Simulation summary

Bi4Ti2SnO12 (R3), wavelength: 1064 | crystal optics for second-harmonic generation (r²SCAN's bands, shifted to HSE06's gap) | SHG walk-off angle (best PM direction, 1064 nm fundamental) 5.6 deg | optical birefringence at 1064 nm 0.209 | min. phase-matched λ_2ω 342 nm
orthorhombic NbLiRb2O4 (Cmc21, no. 36), wavelength: 1064 | crystal optics for second-harmonic generation (r²SCAN's bands, shifted to HSE06's gap) | SHG walk-off angle (best PM direction, 1064 nm fundamental) 0.2 deg | optical birefringence at 1064 nm 0.021 | min. phase-matched λ_2ω 527 nm